Crystal  Symmetry  Case  Method  Highest power factor over relaxation time (300 K) [×10¹⁰ W/(m K² s)]  Highest power factor over relaxation time (600 K) [×10¹⁰ W/(m K² s)]  Highest power factor over relaxation time (900 K) [×10¹⁰ W/(m K² s)]
La2AgP2O  C2/m  holes  HSE06 + SOC  6.2  15  23
Cs2PtH6  Fm-3m, No. 225  electron carriers  HSE06 + SOC  15  38  55